DFT results

Task: estimate the LDA result for a sheet of CdSiSeTe2 (two layers, turned 180°, Te over Si) (remark: doubtful).
Answer: density of states within about 0.2 eV of the Fermi level 0.386 states/eV per atom

Task: estimate the PET-MAD-S 1.6 (machine-learned potential) result for trigonal ordered Sc₀.₅In₀.₅N (space group P3m1).
Answer: lowest optical phonon at the zone centre (negative if imaginary) 128.4 cm⁻¹

Q: What does r2SCAN+rVV10 give for tetragonal NaLi(BF₄)₂ (space group P-4)?
A: The magnetic moment is 0.00 μB/atom.

Q: What does PBE give for LiNdS2 (space group R-3m) (remark: 4f moments left out)?
A: The magnetic moment is 0.00 μB/atom.

Task: estimate the r2SCAN result for trigonal NaCa₂ (space group P-3m1).
Answer: formation energy 0.08 eV/atom

Task: estimate the optB88-vdW result for cubic YAu₂Sn (space group Fm-3m).
Answer: formation energy -0.69 eV/atom

Q: What does PBEsol give for Ta2WC3 (space group C2/m) (at 5 GPa)?
A: The lattice constant a is 13.51 Å, the lattice constant b is 3.106 Å, the lattice constant c is 6.194 Å, the density is 15.26 g/cm³, the mean distance to the nearest neighbour is 2.185 Å and the shortest distance from W to its first shell of neighbours is 2.181 Å.

Task: estimate the LDA (VWN) result for orthorhombic InAl₂N₃ (space group Cmc2₁).
Answer: calculated smallest direct gap 2.279 eV